Simulation summary

ordered AlP₀.₅Sb₀.₅ in R3m, at a pressure of 2 GPa by r2SCAN -> theoretical lowest direct band-gap energy E_dir 0.946 eV
ZnH₄C₄O₄ in C2 by r2SCAN -> E_f -0.81 eV per atom
SrBeF₄ in P2₁/c, Li(Be) center, 1-in-8 replacement by r²SCAN+D3(BJ)-ATM -> total spin moment per cell 1 Bohr magnetons, largest local magnetic moment (spin contribution) 0.529 Bohr magnetons
Ni2Pd8Ag in C2/m by r²SCAN + spin-orbit coupling -> m_orb(Ni) for M ∥ b 0.070 Bohr magnetons
K₂Ge₃As₃ in Pnnm by r²SCAN+rVV10 -> formation energy relative to the convex hull 0.0 meV per atom, cohesive energy 3.29 eV per atom, density ρ 4.00 g/cm³
C10H6Cl2N2S2 in P-1, at 2 GPa by r²SCAN+D3(BJ) -> CBM effective mass 0.80 m0
LaSe(100)/Cu(110) stack, lattice match 3 by r²SCAN+rVV10 -> separation work 1.66 J m-2, minimum interfacial distance 2.61 Å, Φ(film) − Φ(substrate) -2.17 eV
Gd₂Si₂O₇ in P4₁2₁2 by r2SCAN -> number of electrons in occupied 5d states per Gd atom 1.1, mean energy of the filled gadolinium 5d states measured from the valence band edge -2.71 eV, number of electrons in occupied 4f states per Gd atom 7.1, mean energy of the filled gadolinium 4f states measured from the valence band edge -1.95 eV, number of electrons in occupied 3p states per Si atom 0.9, mean energy of the filled silicon 3p states measured from the valence band edge -3.87 eV
BaRhO2 in Cmcm by r2SCAN -> logarithmic volume derivative of the magnetic moment 0.40, inverse volume compressibility 84.6 GPa
MgPbSn2S3Se in Pm by PET-OMAD-S (machine-learned potential) -> E_f -0.66 eV per atom
Ba₂BO₃Cl in P-3m1 by PBEsol -> average high-frequency dielectric constant 3.214, long-wavelength refractive index n∞ averaged over polarisation directions 1.793, extraordinary minus ordinary refractive index -0.063
CaFeO₂Cl in C2/m, at T = 300 K by r²SCAN+U -> κ-weighted median phonon group velocity for transport along the least conductive direction 1.7 km/s, median phonon scattering time for heat-carrying modes in the direction of poorest heat conduction 7.6 ps
fluorite-type SrF₂, Va(F)⁰ center, charge state 0, unpaired electrons: 1 by RPA+ on r²SCAN's orbitals (remark: not checked against measurements) -> E_f (μ = 1/2 E(F₂), free molecule) 6.96 eV
Rb3CrPu2Se6 in C2/m by r²SCAN+rVV10 -> conduction-band density-of-states effective mass 3.8 m0, effective DOS Nc (T = 300 K) 1.9e+20 cm⁻³, splitting between the lowest CB and the next like-spin CB 0.00 eV, E_CBM(opposite spin) − E_CBM 1.04 eV, hole mass 0.76 m0, hole DOS effective mass 0.74 m0
InAs–AlAs₁₋ₓSbₓ (x = 0.8125) heterointerface, coherently strained to (001)-oriented InAs by HSE06 + spin-orbit coupling -> electron barrier from the first layer into the second layer 1.29 eV, hole barrier from the first layer into the second layer -0.116 eV, theoretical bandgap of the first layer 0.300 eV, theoretical bandgap of the second layer 1.47 eV
beta-Ga₂O₃, S(O)–Si(Ga) pair by PBE0 -> transition level ε(+/3+) measured from the VBM 1.57 eV
Nb₂CoSi₂ in Immm by r2SCAN -> D(EF) 0.56 per eV per atom
MnPaCl₆ in P-31m by r²SCAN+U+rVV10 shifted to the HSE06 gap -> n(E ⊥ c) at 589 nm 1.76, refractive index nc at 589 nm 1.96
SrTa₂As₂O₁₁ in Cm by HSE06 -> theoretical band-gap energy 4.63 eV
Ti2Nb6Mo in P-1 by r2SCAN -> elastic tensor component C45 -4.0 GPa, elastic tensor component C46 -11.7 GPa, elastic tensor component C56 -3.2 GPa
beta-La₂WO₆ in P2₁2₁2₁, Nb(W) center, Wyck. 4a, frac. coords. 0.05 0.73 0.82 by r²SCAN with HSE06 band edges -> photoluminescence linewidth at 300 K for recombination of a conduction-band electron with the defect in charge state 0 0.68 eV
CaAu₅Zn in I-4m2 by PBEsol -> lowest ω_opt(Γ) (< 0 if imaginary) 26.28 1/cm, ρab (phonon-limited, 300 K) 16.42 micro-ohm cm, c-axis electron-phonon resistivity at 300 K 21.82 micro-ohm cm, electron-phonon coupling constant λ 0.382, electron mean free path λ (300 K) 9.086 nm
Ca₃(SeO₃)₂I₂ in C2/c by r2SCAN -> cell volume per atom 19.2 A^3/atom
MgSnO3 in I4/mcm by r2SCAN (remark: has imaginary modes) -> high-frequency dielectric constant 3.79, optical index n 1.95, Δn 0.023, electronic zero-frequency reflectivity R(0) 0.103, electronic polarisability 6.77 Å³ per formula unit, highest polar LO phonon frequency 963 1/cm